SevenNet-l3i5 (machine-learned potential) run on Pb2SnSTe2 (space group P-3m1, trigonal) finished: cell volume V = 190.0 Å³, number of formula units Z = 1
PBE run on SmPtIn (space group P-62m, hexagonal) finished: cell volume V = 206.0 Å³, number of atoms in the cell = 9, volume per atom = 22.89 Å³
r²SCAN+rVV10 run on K4LiMg2GaAs4 (space group I-42m, tetragonal) finished: cell volume V = 610.1 Å³, number of formula units Z = 2, volume per atom = 25.42 Å³
r2SCAN run on Sr6YSc(BO3)6 (space group R-3, rhombohedral) finished: cell volume V (hexagonal axes) = 1205 Å³, number of atoms in the cell = 96
r²SCAN+D4 run on NbSCl (space group R3m, rhombohedral) finished: cell volume V (hexagonal axes, 9 atoms) = 176.8 Å³
r2SCAN run on Pd3PtSi4 (space group Pm, monoclinic) finished: cell volume V = 118.8 Å³, number of formula units Z = 1
r2SCAN run on Ti5WO13 (space group P2/m, monoclinic) finished: cell volume V (38 atoms) = 467.0 Å³, volume per atom = 12.29 Å³
rMS-RPBEl run on FrBiN2 (space group Fd-3m, cubic) finished: cell volume V = 934.1 Å³, number of formula units Z = 8
r2SCAN run on Hf6CoAl2 (space group P-62m, hexagonal) finished: cell volume V (Z = 1) = 174.4 Å³, volume per atom = 19.38 Å³
LDA run on Pt3ZrO (space group Pm-3m, cubic) finished: cell volume V = 75.15 Å³, number of formula units Z = 1, volume per atom = 15.03 Å³
PBEsol run on MoRuSi (space group Pnma, orthorhombic) finished: cell volume V = 165.3 Å³, number of formula units Z = 4
r2SCAN run on calcite-type indium(III) borate finished: cell volume V (hexagonal axes, Z = 6) = 314.7 Å³
HSE03 run on BaPt2Li4 (space group I4/mmm) finished: cell volume V = 246.3 Å³, number of formula units Z = 2
r2SCAN run on La4Mg3Zn (space group Im-3m) finished: cell volume V = 480.8 Å³, number of atoms in the cell = 16
PBEsol run on In6PN5 (space group P31m, trigonal) finished: cell volume V = 201.9 Å³, number of atoms in the cell = 12, volume per atom = 16.83 Å³
vdW-DF run on Li3Ag2F5 (space group Immm, orthorhombic) finished: cell volume V = 255.0 Å³, number of atoms in the cell = 20
r2SCAN run on Ni4RhAl5 (space group P4/mmm, tetragonal) finished: cell volume V = 120.5 Å³, number of atoms in the cell = 10
r2SCAN run on Y2CS (space group R-3m) finished: cell volume V (hexagonal axes, Z = 3) = 228.6 Å³, volume per atom = 19.05 Å³
r²SCAN-L run on La2IrRhAu (space group Pm, monoclinic) finished: cell volume V (5 atoms) = 118.5 Å³
PBE run on Sr2AuGaO4 (space group P4/mmm) finished: cell volume V = 121.9 Å³, number of atoms in the cell = 8, volume per atom = 15.23 Å³
r2SCAN run on CrNb3S6 (space group P6_322, hexagonal) finished: cell volume V (20 atoms) = 354.0 Å³
HSE06 run on VNb3C2N2 (space group P3m1, trigonal) finished: cell volume V = 83.54 Å³, number of atoms in the cell = 8, volume per atom = 10.44 Å³
r2SCAN run on K2CdO2 (space group I4/mmm, tetragonal) finished: cell volume V (10 atoms) = 213.0 Å³
r²SCAN+rVV10 run on AgSn2Se3 (space group C2/m, monoclinic) finished: cell volume V (Z = 4) = 576.2 Å³